Simulation summary

- Hf4PdN2 (Cmcm): DFT-r2SCAN interband ε2 (0.5 eV) 53, interband ε2 (0.75 eV) 38, interband ε2 (1 eV) 28, interband ε2 (1.25 eV) 24, interband ε2 (1.5 eV) 19, interband ε2 (2 eV) 14
- Ag1 O3 Te1 (P2$_1$/m): evGW0@PBEsol computed band gap 2.70 eV
- Fe-Ir compound Fe$_2$Ir$_3$ (R$\bar{3}$m), (01$\bar{1}$5)-oriented surface: DFT-r2SCAN surface energy 2.26 J/m2
- Ni$_{15}$CuSb$_4$ (nickel copper antimonide) (P4/mmm): DFT-r2SCAN states at Fermi level with spin-orbit coupling 0.53 per eV per atom
- Ti-V-Fe compound Ti$_2$VFe$_3$ (P4/mmm): DFT-r2SCAN mean Bader charge (Ti) 1.21 e, mean Bader charge (V) 0.80 e, mean Bader charge (Fe) -1.07 e
- Zr-Ni-Ir compound Zr$_4$Ni$_3$Ir (Pmm2): DFT-r2SCAN formation energy -0.58 eV/atom
- Na$_5$PuO$_5$ (sodium plutonium oxide) (C2/m): r²SCAN shifted to the HSE06 gap refractive index at long wavelengths 1.76, electronic permittivity 3.11, refractive index at 589 nm 1.80, birefringence at long wavelengths 0.075, birefringence at 589 nm 0.081, Abbe number 26
- Y4CuBi (P21/m): DFT-r2SCAN field gradient Vzz (Cu) 4.90 ×10²¹ V/m², field gradient's asymmetry (Cu) 0.54, quadrupole coupling size (Cu) 26.1 MHz, highest NQR line (Cu) 13.6 MHz, field gradient Vzz (Bi) -22.2 ×10²¹ V/m², field gradient's asymmetry (Bi) 0.25